DFT results

* BiInTe2 (R3m): HSE06 with spin–orbit coupling intrinsic Seebeck coefficient along the a axis at 600 K 34 μV K⁻¹, intrinsic Seebeck coefficient along the a axis at 900 K 27 μV K⁻¹, thermoelectric power of the undoped crystal parallel to the c axis at 900 K -4 μV K⁻¹
* ScHCl (R-3m): HSE06 with spin–orbit coupling Seebeck coefficient S of the undoped material at room temperature -29 μV K⁻¹, Seebeck coefficient S of the undoped material at 600 K -33 μV K⁻¹, Seebeck coefficient S of the undoped material at 900 K -33 μV K⁻¹
* LaCuOTe (P4/nmm): r2SCAN with spin–orbit coupling intrinsic Seebeck coefficient along the a axis at 600 K -188 μV K⁻¹, intrinsic Seebeck coefficient along the a axis at 900 K -96 μV K⁻¹, thermoelectric power of the undoped crystal parallel to the c axis at 900 K -472 μV K⁻¹
* Zn2Sn2Sb3As (C2): r2SCAN with spin–orbit coupling (remark: The undoped crystal's own electrons and holes change the coefficient by 10 μV/K or more up to 10¹⁸ per cm³ at 300 K, up to 10¹⁹ at 600 K and up to 10²⁰ at 900 K, and the second set's often at heavier doping and lower temperature too. Those values, of which some even have their sign reversed, hang on the gap, and on giving electrons and holes the same relaxation time. r2SCAN usually makes a gap too narrow. HSE06 gives these bands a gap of 0.35 eV) Seebeck coefficient S of the undoped material at 600 K -90 μV K⁻¹, Seebeck coefficient S of the undoped material at 900 K -76 μV K⁻¹
* Sr3AlSb3 (Cmce): HSE06 with spin–orbit coupling intrinsic Seebeck coefficient along the a axis at 900 K 34 μV K⁻¹, Seebeck coefficient S_b of the undoped material at 600 K -112 μV K⁻¹, Seebeck coefficient S_b of the undoped material at 900 K -58 μV K⁻¹, thermoelectric power of the undoped crystal parallel to the c axis at 600 K -34 μV K⁻¹
* BaYAgSe3 (Cmcm): r2SCAN with spin–orbit coupling intrinsic Seebeck coefficient along the a axis at 900 K -294 μV K⁻¹, Seebeck coefficient S_b of the undoped material at 900 K -146 μV K⁻¹, thermoelectric power of the undoped crystal parallel to the c axis at 900 K 219 μV K⁻¹
* SrAg2Ge2 (I4/mmm): r2SCAN with spin–orbit coupling (remark: The undoped crystal's own electrons and holes change the coefficient by 10 μV/K or more up to 10²⁰ per cm³ at 300 K, up to 10²¹ at 600 K and up to 10²¹ at 900 K, and the second set's often at heavier doping and lower temperature too. Those values hang on the overlap, and on giving electrons and holes the same relaxation time. r2SCAN can close a real gap) Seebeck coefficient S of the undoped material at room temperature 2 μV K⁻¹, Seebeck coefficient S of the undoped material at 600 K 3 μV K⁻¹, Seebeck coefficient S of the undoped material at 900 K 5 μV K⁻¹
* AgTeSe3 (C2/m): HSE06 with spin–orbit coupling intrinsic S at room temperature along the principal axis with the smallest σ -287 μV K⁻¹, intrinsic S at T = 600 K along the principal axis with the smallest σ -222 μV K⁻¹, intrinsic S at T = 900 K along the principal axis with the smallest σ -208 μV K⁻¹